compound & space group & system & functional & remark & result \\
\hline
barium strontium arsenide (BaSr₂As₄) & Fdd2 & - & HSE06+SOC & - & intrinsic conductivity normalised by the relaxation time τ at 600 K 0.00020 ×10¹⁸ per Ω m s; intrinsic conductivity normalised by the relaxation time τ at 900 K 0.013 ×10¹⁸ per Ω m s \\
ruthenium aluminum germanide (Ru₃Al₂Ge) & Cmmm & - & r2SCAN meta-GGA & - & C11 391 GPa; C12 145 GPa; C13 153 GPa; C22 394 GPa; C23 156 GPa; C33 388 GPa \\
RbGaBP₂O₉H & P2₁/c & - & r2SCAN meta-GGA & - & mean net atomic charge of Rb from Bader analysis 0.91 e; mean net atomic charge of Ga from Bader analysis 2.13 e; mean net atomic charge of H from Bader analysis 0.60 e; mean net atomic charge of B from Bader analysis 2.45 e; mean net atomic charge of P from Bader analysis 3.90 e; mean net atomic charge of O from Bader analysis -1.54 e \\
BeCu₂SiSe₄ & I-42m & V_Se defect & HSE06 hybrid DFT & - & (0/−1) thermodynamic transition level above the valence band edge 0.84 eV; (0/−1) thermodynamic transition level below the conduction band edge 0.86 eV; (−1/−2) thermodynamic transition level above the valence band edge 1.37 eV; (−1/−2) thermodynamic transition level below the conduction band edge 0.34 eV \\
strontium palladium fluoride (SrPdF₆) & R-3m & (11-20) face, 14.5 Å thick & HSE06 hybrid DFT & - & computed bandgap 4.1 eV \\
Sc6SeS5 & C2/m & - & r2SCAN meta-GGA & - & imaginary part of the interband dielectric function at 3 eV 0.88; imaginary part of the interband dielectric function at 5 eV 5.6 \\
HfAg₂RbCsSe₄ & P2 & - & r2SCAN+rVV10 & - & volume 30 Å^3/atom \\
NaLi2CuBr4 & I-42m & Mg on Li's site & DD-RSH-CAM & further charges may be stable & (+1/−1) thermodynamic transition level above the valence band edge 5.37 eV; (+1/−1) thermodynamic transition level below the conduction band edge 1.29 eV \\
intermetallic Co₂Ni₂Cu₃(0001) surface & R-3m & 14.3 Å thick & PBEsol+DMFT & - & max. long-lived d moment (PM state) 1.056 Bohr magnetons; maximum instantaneous local moment of a d shell 1.667 Bohr magnetons; QP mass enhancement 2.847 \\
yttrium nickel silicide (Y₄Ni₃Si) & Pmm2 & - & r2SCAN meta-GGA & - & imaginary part of the interband dielectric function at 3 eV 10; imaginary part of the interband dielectric function at 5 eV 5.9 \\
protactinium ruthenium germanide (PaRuGe) & Pnma & - & r2SCAN meta-GGA & - & formation energy from the elements -0.7 eV per atom \\
RbLiCl2 & Cmcm & - & r2SCAN+rVV10 & - & dω/dP of the highest-frequency phonon 19.1 cm-1/GPa; γi of the highest-frequency mode 1.08; smallest Gruneisen parameter of phonon modes at 50 cm-1 and above 0.7; K 22 GPa \\
lead magnesium tungsten oxide (Pb₂MgWO₆) & Pa-3 & gap: HSE06, wavelength: 193, period: 100, width: 30, height: 150 & an index that was given by hand & with an index that was given by hand & extinction ratio of the wire grid at 193 nm 45.0 dB; transmission of the wire grid at 193 nm 27 %; thin-film refractive index (n) at λ = 193 nm 2.19; extinction coefficient k of the film at 193 nm 1.23 \\
AgCaAsO₄ & I-4 & - & r2SCAN meta-GGA & - & electron band mass 0.51 m0 \\
titanium niobium phosphide (TiNbP₂) & P-3m1 & - & r2SCAN meta-GGA & - & perceptual lightness L* 76; a* coordinate in CIELAB color space 1; CIE 1976 b* coordinate 3; metric chroma C*ab 3 \\
intermetallic Rh₇Al & Fm-3m & - & r2SCAN meta-GGA & - & bulk modulus K 264 GPa \\